Pm-3m SrMg(110) on I41/amd Sn(100); r2SCAN+rVV10; work of separation: 1.51 J/m²; shortest distance across: 3.00 Å; contact potential: -1.16 eV
Zn$_{2}$SnO$_{4}$(011) [Imma] [spinel (111)]/MgGeP$_{2}$(100) [I-42d] junction; r2SCAN+rVV10; work of separation: 2.24 J/m²; shortest distance across: 1.63 Å; interface dipole: 1.37 eV
Rb$_{2}$O(111) [Fm-3m]/MgPSe$_{3}$(0001) [R-3] junction; r2SCAN+rVV10; work of separation: 0.330 J/m²; shortest distance across: 3.30 Å; interface dipole: -3.07 eV
PbSe(111) [Fm-3m]/Fe$_{2}$O$_{3}$(0001) [R-3c] junction; r2SCAN+rVV10; work of separation: 0.880 J/m²; shortest distance across: 2.41 Å; interface dipole: 0.672 eV
TaN(10−10) (tungsten carbide structure)/CuZn(110) interface; r2SCAN+rVV10; work of separation: 1.78 J/m²; work of adhesion (at most twice the metal's surface energy): 1.78 J/m²; contact angle: 84.2 degrees; spacing: 2.00 Å
Na(110) [Im-3m]/SrCaSi(100) [Pnma] junction; r2SCAN+rVV10 (remark: this method failed a lab check: work of separation); work of separation: 0.612 J/m²
Fm-3m Ag(111) on Pnma SrCO3(100); r2SCAN+rVV10 (remark: this method failed a lab check: work of separation); work of separation: 0.544 J/m²
Ta$_{3}$B$_{2}$(100) [P4/mbm]/Rh(110) [Fm-3m] junction; r2SCAN+rVV10; work of separation: 6.63 J/m²; shortest distance across: 2.04 Å; contact potential: -0.88 eV
CaSO$_{4}$(010) [Cmcm]/Ag$_{2}$BaSnS$_{4}$(001) [I222] junction; r2SCAN+rVV10; work of separation: 0.565 J/m²; shortest distance across: 2.75 Å; interface dipole: -0.0918 eV
P63/mmc WB2(0001) on R-3m MgCN2(01-12); r2SCAN+rVV10 (remark: this method failed a lab check: work of separation); work of separation: 1.66 J/m²
YPt$_{3}$(110) [Pm-3m]/LaLuO$_{3}$(100) [Pnma] junction; r2SCAN+rVV10 (remark: this method failed a lab check: work of separation); work of separation: 2.45 J/m²
Zr$_{3}$Te(110) [I-4]/MnSe(100) [Fm-3m] junction; r2SCAN+rVV10 (remark: this method failed a lab check: work of separation); work of separation: 2.24 J/m²
Tl(0001) [P6$_{3}$/mmc]/AlB$_{2}$(0001) [P6/mmm] junction; r2SCAN+rVV10; work of separation: 1.50 J/m²; shortest distance across: 2.56 Å; contact potential: -2.43 eV
Ti$_{3}$AlC(100) [Pm-3m]/Cu(111) [Fm-3m] junction, fit 4; r2SCAN+rVV10; work of separation: 3.16 J/m²; shortest distance across: 2.39 Å; contact potential: -0.963 eV
RbBr(110) [Fm-3m]/RbLaSe$_{2}$(10-14) [R-3m] junction; r2SCAN+rVV10; work of separation: 0.299 J/m²; shortest distance across: 3.22 Å; interface dipole: -0.342 eV
Al-terminated LiAlO$_{2}$(101) (γ-LiAlO2 type)/NiAl(110) interface; r2SCAN+rVV10 (remark: this method failed a lab check: a work of adhesion's change between two substrates); work of separation: 1.40 J/m²; work of adhesion (at most twice the metal's surface energy): 1.40 J/m²; contact angle: 107 degrees
InAs(110) [F-43m]/BaHBr(001) [P4/nmm] junction; r2SCAN+rVV10; work of separation: 0.20 J/m²; shortest distance across: 3.11 Å; interface dipole: -0.03 eV
P42/nmc ZrO2(100) on Pna21 ZnGeN2(010); r2SCAN+rVV10; work of separation: 1.55 J/m²; shortest distance across: 1.74 Å; interface dipole: -1.75 eV
K$_{2}$Se$_{3}$(110) [Cmc2$_{1}$]/BaF$_{2}$(111) [Fm-3m] junction; r2SCAN+rVV10; work of separation: 0.249 J/m²; shortest distance across: 2.55 Å; interface dipole: -0.102 eV
IrO$_{2}$(110) [P4$_{2}$/mnm]/Ti$_{3}$Al(10-10) [P6$_{3}$/mmc] junction, fit 2; r2SCAN+rVV10; work of separation: 6.10 J/m²; shortest distance across: 1.79 Å; contact potential: 1.83 eV
CdP$_{2}$(100) [Pna2$_{1}$]/Ge(110) [Fd-3m] junction; r2SCAN+rVV10; work of separation: 1.12 J/m²; shortest distance across: 2.42 Å; interface dipole: -0.74 eV
P63/m Si3N4(11-20) on F-43m TiPtGe(110); r2SCAN+rVV10; work of separation: 2.39 J/m²; shortest distance across: 2.00 Å; interface dipole: 2.83 eV
BaF$_{2}$(111) (fluorite type)/Co(0001) interface; r2SCAN+rVV10 (remark: this method failed a lab check: a work of adhesion's change between two substrates); work of separation: 0.56 J/m²; work of adhesion (at most twice the metal's surface energy): 0.56 J/m²; contact angle: 141 degrees
P4/mbm Ta3B2(100) on P21/m TaSe3(10-2); r2SCAN+rVV10; work of separation: 2.00 J/m²; shortest distance across: 2.07 Å; contact potential: -1.12 eV